Simulation summary

r2SCAN with spin–orbit coupling predicts that MnFe$_3$ (No. 194) has a spin part of the magnetisation of 0.73 T.